Calculated properties

langasite-type Ca3Al3NbSi2O14 (T/K = 300) was studied in r2SCAN meta-GGA, where its frequency below which phonons contribute 50% of κL in 100 nm grains equals 130 cm-1 and its frequency below which phonons contribute 90% of κL in 100 nm grains equals 479 cm-1. Within r2SCAN meta-GGA, BaSrZn2O2Te2 (space group P3m1) is found to have a C11 of 94.0 GPa, a C12 of 43.6 GPa, a C13 of 26.3 GPa, a C33 of 72.9 GPa, a C44 of 23.0 GPa and a C14 of -2.2 GPa. Within r2SCAN meta-GGA, Ba5MgZn4 (space group P4/mmm) is found to have an average Bader volume per Ba atom of 32.3 Å^3, an average Bader volume per Mg atom of 43.5 Å^3 and an average Bader volume per Zn atom of 37.2 Å^3. CaCu6Si2 (space group P4/mmm) was studied in HSE06 hybrid DFT, where its DOS within ~0.2 eV of EF equals 0.230 states/eV per atom. Within r2SCAN meta-GGA, Hf2V3Rh (space group R-3m) is found to have an average Bader volume per Hf atom of 15.3 Å^3, an average Bader volume per V atom of 14.4 Å^3 and an average Bader volume per Rh atom of 22.9 Å^3. Within HSE06 hybrid DFT, antisite Ta on the Na sublattice in natrotantite (Na2Ta4O11) is found to have an ε(+4/+3) − Ev of 3.94 eV, an Ec − ε(+4/+3) of 1.08 eV, an ε(+3/+2) − Ev of 4.87 eV and an Ec − ε(+3/+2) of 0.14 eV. Within r2SCAN meta-GGA, the (010) facet of VMn2NiP2 (space group Pmc2_1) (top layer Mn, then P) is found to have a surface energy of 1.37 J/m². Within r2SCAN meta-GGA, VMnFeRu (space group F-43m) is found to have a V 3d PDOS at EF (states/eV/V atom) of 0.83, a Mn 3d PDOS at EF (states/eV/Mn atom) of 0.66, a Fe 3d PDOS at EF (states/eV/Fe atom) of 1.06 and a Ru 4d PDOS at EF (states/eV/Ru atom) of 0.73. Within HSE06 hybrid DFT, SrAlGeO3(BO3) (space group R-3) is found to have a phonon thermal conductivity in the direction of highest conductivity at 300 K from HSE06 Boltzmann transport calculations of 10.10 W/(m·K). Within DD-RSH-CAM with spin-orbit coupling, Cd2GeSe4 (space group I-42m) is found to have a calculated E_gap of 2.74 eV. Within r2SCAN meta-GGA, MgNiIn5 (space group P4/mmm) is found to have a Ni quadrupolar coupling magnitude of 1.60 MHz and a highest NQR transition frequency for Ni of 0.801 MHz. Within r2SCAN meta-GGA, BaCu5Si2 (space group Immm) is found to have a mean atoms-in-molecules (AIM) charge on Ba of 1.26 e, a mean atoms-in-molecules (AIM) charge on Cu of -0.18 e and a mean atoms-in-molecules (AIM) charge on Si of -0.19 e. Within r2SCAN+SOC, PbMnInBr5 (space group C2/c) is found to have a magneto-crystalline anisotropy energy density K_MCA of 0.029 MJ/m³ and a magneto-crystalline anisotropy energy E_MCA of 0.050 meV per magnetic atom. Within r2SCAN+SOC, RbKCl2F8 (space group I-4) is found to have a valence-band spin-splitting energy of 0.00 meV and a spin-splitting energy ΔE (CB) of 2 meV. The vacancy–Hf complex (v(O)–Hf(Y)) in cubic yttrium sesquioxide (space group Ia-3) was studied in HSE06 hybrid DFT, where its acceptor ionization energy (0/-1) equals 5.34 eV, its Ec − ε(0/-1) equals 0.32 eV, its ε(-1/-2) − Ev equals 5.55 eV and its Ec − ε(-1/-2) equals 0.11 eV. Recoil-free γ-ray resonance absorption by osmium-189 in Fr3Os2O8 (space group R-3m) was studied in r2SCAN meta-GGA, where its osmium isomer shift δIS (rel. to Ir-189 source) equals -2.01 mm/s. Sc5CoIn2 (space group Pbam) was studied in r2SCAN meta-GGA, where its largest spin magnetic moment in an atom-centered sphere equals 1.59 μB, its avg. spin splitting (VBM − 1 eV to VBM) equals 0.038 eV, its mean spin splitting ⟨ΔEs⟩ of the empty bands (lowest 1 eV) equals 0.026 eV, its maximum current spin polarization equals 12 % and its energy of the lowest competing magnetic order relative to the lowest altermagnetic order equals -0.7 meV per magnetic atom. Within r2SCAN meta-GGA, HfFe4Al8 (space group I4/mmm) is found to have an elastic shear modulus of 96 GPa and a Young's modulus of 231 GPa. Se 3d in BaSeS2 (space group P-42_1m) (reference: 2H-NbSe2, in space group 194) was studied in r2SCAN meta-GGA, where its binding energy relative to the valence band maximum equals 54.98 eV, its core-level shift equals 1.88 eV, its initial-state contribution to the core-level shift equals 1.11 eV and its relaxation contribution to the binding energy shift equals 0.77 eV. Within r2SCAN+rVV10, Sr5OSe4 (space group I4) (remark: without LO-TO splitting) is found to have a highest phonon wavenumber at q = 0 (without LO–TO splitting) of 293 cm-1. Within r2SCAN meta-GGA, Na2Ga2GeS6 (space group Fdd2) is found to have a static dielectric constant ε0 of 8.4. Within r2SCAN meta-GGA, TaCrIr2 (space group I4/mmm) is found to have a plasma frequency of 3.43 eV, a √⟨v_F²⟩ of 3.12 ×10⁵ m/s, a resistivity–mean free path product (ρλ) of 14.8 ×10⁻¹⁶ Ω m², a lowest Drude plasma frequency of 3.11 eV, a highest plasma frequency ωp in any direction of 3.58 eV and a resistivity scaling figure of merit ρλ for the best axis of 13.9 ×10⁻¹⁶ Ω m². A nanosheet of WSnS4 (space group Pmmn) (thickness of 2 layers) was studied in optB86b-vdW, where its DOS within ~0.2 eV of EF equals 0.335 states/eV per atom. Ni9AlSb2 (space group P4/mmm) was studied in r2SCAN meta-GGA, where its Fermi-level density of states g(EF) in the presence of SOC equals 0.38 per eV per atom.